Calculated properties

SrLa2Te4 (space group I-42d) | r²SCAN+rVV10 | rms displacement at 298 K (Sr, c): 0.119 Å | rms displacement at 298 K (Sr, perpendicular to c): 0.103 Å | rms displacement at 298 K (La, c): 0.094 Å | rms displacement at 298 K (La, perpendicular to c): 0.101 Å | rms displacement at 298 K (Te, c): 0.099 Å | rms displacement at 298 K (Te, perpendicular to c): 0.098 Å
BaNdGaO₄ (space group P2₁2₁2₁) | r2SCAN | rms displacement at 298 K (Ba, a): 0.088 Å | rms displacement at 298 K (Ba, b): 0.086 Å | rms displacement at 298 K (Ba, c): 0.083 Å | rms displacement at 298 K (Nd, a): 0.067 Å | rms displacement at 298 K (Nd, b): 0.070 Å | rms displacement at 298 K (Nd, c): 0.067 Å
Mg₃B₇O₁₃F boracite | r2SCAN | rms displacement at 298 K (Mg, c): 0.075 Å | rms displacement at 298 K (Mg, perpendicular to c): 0.072 Å | rms displacement at 298 K (B, c): 0.064 Å | rms displacement at 298 K (B, perpendicular to c): 0.059 Å | rms displacement at 298 K (O, c): 0.068 Å | rms displacement at 298 K (O, perpendicular to c): 0.063 Å
Ba3InS4Cl (space group I4/mcm) | r²SCAN+rVV10 | rms displacement at 298 K (Cl, c): 0.234 Å | rms displacement at 298 K (Cl, perpendicular to c): 0.104 Å
Ca₂Pt₂Ge (space group C2/c) | r2SCAN | rms displacement at 298 K (Ca, a): 0.097 Å | rms displacement at 298 K (Ca, b): 0.097 Å | rms displacement at 298 K (Ca, c): 0.104 Å | rms displacement at 298 K (Pt, a): 0.080 Å | rms displacement at 298 K (Pt, b): 0.088 Å | rms displacement at 298 K (Pt, c): 0.090 Å
K₂HI (space group Pnma) | r²SCAN+rVV10 | rms displacement at 298 K (I, a): 0.170 Å | rms displacement at 298 K (I, b): 0.152 Å | rms displacement at 298 K (I, c): 0.190 Å
stannite-type CuZn₂InS₄ | r2SCAN | rms displacement at 298 K (Cu, c): 0.120 Å | rms displacement at 298 K (Cu, perpendicular to c): 0.125 Å | rms displacement at 298 K (Zn, c): 0.106 Å | rms displacement at 298 K (Zn, perpendicular to c): 0.106 Å | rms displacement at 298 K (In, c): 0.097 Å | rms displacement at 298 K (In, perpendicular to c): 0.099 Å
CrMoSe₂S₂ (space group P-6m2) | r²SCAN+rVV10 | rms displacement at 298 K (S, c): 0.083 Å | rms displacement at 298 K (S, perpendicular to c): 0.075 Å
LaMg₂ZnP₃ (space group P6₃/mmc) | r2SCAN | rms displacement at 298 K (La, c): 0.089 Å | rms displacement at 298 K (La, perpendicular to c): 0.075 Å | rms displacement at 298 K (Mg, c): 0.087 Å | rms displacement at 298 K (Mg, perpendicular to c): 0.102 Å | rms displacement at 298 K (Zn, c): 0.153 Å | rms displacement at 298 K (Zn, perpendicular to c): 0.104 Å
CuCoF₇ (space group Imma) | r²SCAN+U | rms displacement at 298 K (Cu, a): 0.072 Å | rms displacement at 298 K (Cu, b): 0.078 Å | rms displacement at 298 K (Cu, c): 0.129 Å | rms displacement at 298 K (Co, a): 0.090 Å | rms displacement at 298 K (Co, b): 0.090 Å | rms displacement at 298 K (Co, c): 0.123 Å
Ir₂Al₉ (space group P2₁/c) | r2SCAN | rms displacement at 298 K (Ir, a): 0.056 Å | rms displacement at 298 K (Ir, b): 0.056 Å | rms displacement at 298 K (Ir, c): 0.057 Å | rms displacement at 298 K (Al, a): 0.094 Å | rms displacement at 298 K (Al, b): 0.088 Å | rms displacement at 298 K (Al, c): 0.098 Å
K₂MoO₂(P₂O₇) (space group C2/c) | r2SCAN | rms displacement at 298 K (K, a): 0.142 Å | rms displacement at 298 K (K, b): 0.161 Å | rms displacement at 298 K (K, c): 0.147 Å | rms displacement at 298 K (Mo, a): 0.098 Å | rms displacement at 298 K (Mo, b): 0.117 Å | rms displacement at 298 K (Mo, c): 0.094 Å
Mg2Ga2Te2S3 (space group P-3m1) | r²SCAN+rVV10 | rms displacement at 298 K (S, c): 0.109 Å | rms displacement at 298 K (S, perpendicular to c): 0.113 Å
La4MnOS6 (space group P63mc) | r2SCAN | rms displacement at 298 K (La, c): 0.100 Å | rms displacement at 298 K (La, perpendicular to c): 0.126 Å | rms displacement at 298 K (Mn, c): 0.123 Å | rms displacement at 298 K (Mn, perpendicular to c): 0.126 Å | rms displacement at 298 K (O, c): 0.091 Å | rms displacement at 298 K (O, perpendicular to c): 0.090 Å
chalcopyrite AIS | r2SCAN | rms displacement at 298 K (Ag, c): 0.191 Å | rms displacement at 298 K (Ag, perpendicular to c): 0.183 Å | rms displacement at 298 K (In, c): 0.119 Å | rms displacement at 298 K (In, perpendicular to c): 0.124 Å | rms displacement at 298 K (S, c): 0.134 Å | rms displacement at 298 K (S, perpendicular to c): 0.126 Å
Na₂Cu₂Si₄O₁₁ (space group P-1) | r2SCAN | rms displacement at 298 K (Si, a): 0.071 Å | rms displacement at 298 K (Si, b): 0.075 Å | rms displacement at 298 K (Si, c): 0.086 Å | rms displacement at 298 K (O, a): 0.096 Å | rms displacement at 298 K (O, b): 0.101 Å | rms displacement at 298 K (O, c): 0.114 Å
triplite lithium copper fluorosulfate | r2SCAN | rms displacement at 298 K (F, a): 0.092 Å | rms displacement at 298 K (F, b): 0.112 Å | rms displacement at 298 K (F, c): 0.107 Å
α-copper(II) pyroarsenate | r2SCAN | rms displacement at 298 K (Cu, a): 0.120 Å | rms displacement at 298 K (Cu, b): 0.073 Å | rms displacement at 298 K (Cu, c): 0.110 Å | rms displacement at 298 K (As, a): 0.093 Å | rms displacement at 298 K (As, b): 0.077 Å | rms displacement at 298 K (As, c): 0.084 Å
Ba₃CaFe₂O₉ (space group P6₃/mmc) | r²SCAN+U | rms displacement at 298 K (Ba, c): 0.098 Å | rms displacement at 298 K (Ba, perpendicular to c): 0.083 Å | rms displacement at 298 K (Ca, c): 0.066 Å | rms displacement at 298 K (Ca, perpendicular to c): 0.069 Å | rms displacement at 298 K (Fe, c): 0.060 Å | rms displacement at 298 K (Fe, perpendicular to c): 0.061 Å
CrHfTaO₆ (space group P4₂nm) | r²SCAN+U | rms displacement at 298 K (O, c): 0.065 Å | rms displacement at 298 K (O, perpendicular to c): 0.074 Å
SrNb₂O₄ (space group Pbcm) | r2SCAN | rms displacement at 298 K (O, a): 0.066 Å | rms displacement at 298 K (O, b): 0.067 Å | rms displacement at 298 K (O, c): 0.068 Å
Ba₂MgGe₂O₇ (space group P-42₁m) | r2SCAN | rms displacement at 298 K (O, c): 0.094 Å | rms displacement at 298 K (O, perpendicular to c): 0.106 Å
monoclinic Cu₂SiS₃ | r2SCAN | rms displacement at 298 K (S, a): 0.087 Å | rms displacement at 298 K (S, b): 0.087 Å | rms displacement at 298 K (S, c): 0.090 Å
LiBaB3S6 (space group Cc) | r2SCAN | rms displacement at 298 K (B, a): 0.120 Å | rms displacement at 298 K (B, b): 0.119 Å | rms displacement at 298 K (B, c): 0.161 Å | rms displacement at 298 K (S, a): 0.124 Å | rms displacement at 298 K (S, b): 0.120 Å | rms displacement at 298 K (S, c): 0.212 Å